First-principles data

At the r2SCAN level, Mg<sub>3</sub>BeTe<sub>4</sub> (No. 215) shows a volume of the conventional unit cell (Z = 1) of 246.0 Å³.

According to r2SCAN, Ti<sub>6</sub>CoCu<sub>5</sub> (No. 35) has a conventional cell volume (Z = 2) of 334.3 Å³.

According to HISS, Co<sub>2</sub>Pd<sub>3</sub>Ni<sub>3</sub> (No. 47) (remark: doubtful: the cell isn't fully relaxed) has a cell volume V (Z = 1) of 109.5 Å³.

According to MACE-MPA-0 (machine-learned potential), ScGa<sub>3</sub>O<sub>6</sub> (No. 146) has a unit-cell volume (hexagonal axes) of 324.4 Å³ and a number of atoms in the cell of 30.

According to r2SCAN+rVV10, BaIr4Al4 (P4/mmm) has a volume of the conventional unit cell of 476.5 Å³, a number of formula units Z of 3 and a volume per atom of 17.65 Å³.

According to r2SCAN, NpSn<sub>3</sub> (No. 221) has a volume of the unit cell of 102.6 Å³ and a number of atoms in the cell of 4.

According to r2SCAN, BaPdIrO<sub>6</sub> (No. 149) has a cell volume V (Z = 1) of 136.4 Å³.

According to revTPSS, Ta<sub>3</sub>C<sub>2</sub>P (No. 194) has a unit-cell volume of 149.5 Å³ and a number of atoms in the cell of 12.

According to PBEsol, V<sub>3</sub>AsN (No. 63) has a unit-cell volume of 231.4 Å³, a number of atoms in the cell of 20 and a volume per atom of 11.57 Å³.

At the r2SCAN+rVV10 level, AgAlTe2 (I-42d) shows a unit cell volume (16 atoms) of 483.8 Å³.

At the r2SCAN level, SrPt<sub>2</sub>Al<sub>2</sub> (No. 129) shows a unit cell volume of 197.5 Å³, a number of atoms in the cell of 10 and a volume per atom of 19.75 Å³.

According to PBEsol, Zr<sub>2</sub>S (No. 194) has a volume of the conventional unit cell (6 atoms) of 118.4 Å³ and a volume per atom of 19.73 Å³.

According to r2SCAN, CaVNiSb<sub>2</sub> (No. 22) has a unit cell volume (Z = 4) of 440.0 Å³ and a volume per atom of 22.00 Å³.

According to HSE06, Zr4PdZn (P4/mmm) has a unit cell volume of 121.3 Å³, a number of formula units Z of 1 and a volume per atom of 20.21 Å³.

According to PET-OMAD-S (machine-learned potential), half-Heusler MgAuSn (No. 216) has a volume of the unit cell (Z = 4) of 263.6 Å³.

According to BEEF-vdW, Zn<sub>5</sub>S<sub>3</sub>SeTe (No. 160) has a volume of the unit cell (hexagonal axes) of 690.4 Å³, a number of formula units Z of 3 and a volume per atom of 23.01 Å³.

At the PBEsol level, PbSi<sub>4</sub>C<sub>5</sub> (No. 156) shows a volume of the conventional unit cell (10 atoms) of 117.1 Å³ and a volume per atom of 11.71 Å³.

According to r2SCAN, OH2BrCl3 (Cm) has a volume of the unit cell (14 atoms) of 341.2 Å³.

At the PBEsol level, Cr<sub>2</sub>AlC (No. 160) shows a conventional cell volume (hexagonal axes) of 129.6 Å³, a number of atoms in the cell of 12 and a volume per atom of 10.80 Å³.

According to PBE, Zr<sub>2</sub>S<sub>3</sub>Te (No. 5) has a unit cell volume of 412.1 Å³ and a number of formula units Z of 2.

According to r2SCAN, MgZr4C3 (P63/mmc) has a unit cell volume (Z = 2) of 259.0 Å³.

According to OFR2, ilmenite-type CuVO<sub>3</sub> (No. 148) has a conventional cell volume (hexagonal axes, 30 atoms) of 293.2 Å³.

According to r2SCAN, CsCl-type ScPt has a unit cell volume (Z = 1) of 35.40 Å³.

At the r2SCAN+rVV10 level, CuSbI (No. 166) shows a cell volume V (hexagonal axes, Z = 6) of 532.6 Å³.